With r²SCAN with hybrid band edges, we obtain for the GaN/amorphous Ta0.6Si0.4O1.67N0.42 interface (remark: a learned potential made the glass) a hole barrier of 0.525 eV.

Calculations on a film of crystalline W3Ta on amorphous Al2O3, interfacial oxygen 4.5 nm⁻² with r²SCAN with HSE06 band edges (remark: a learned potential made the glass; doubtful) yield a hole barrier of 3.707 eV.

Calculations on the GaN/amorphous Tb0.9Ta0.1O1.37N0.15 interface with r²SCAN with hybrid band edges (remark: a learned potential made the glass; 4f levels left out) yield a hole barrier of 0.089 eV.

Calculations on a film of Al3Pt on amorphous SiO2 with r²SCAN with HSE06 band edges (remark: a learned potential made the glass; doubtful) yield a hole barrier of 5.13 eV.

Calculations on amorphous Nb0.8Si0.2O2.4 on 4H-SiC with r²SCAN with hybrid band edges (remark: a learned potential made the glass) yield a hole barrier of 2.624 eV.

Calculations on W3Ca on amorphous ZrO2 with r²SCAN with HSE06 band edges (remark: a learned potential made the glass; doubtful) yield a hole barrier of 4.36 eV.

Calculations on amorphous Zr0.6Be0.4O1.6 on 4H-SiC with r²SCAN with hybrid band edges (remark: a learned potential made the glass) yield a hole barrier of 2.34 eV.

With r²SCAN with HSE06 band edges, we obtain for a film of Ba3Ir on amorphous HfO2 (remark: a learned potential made the glass; doubtful) a hole barrier of 4.66 eV.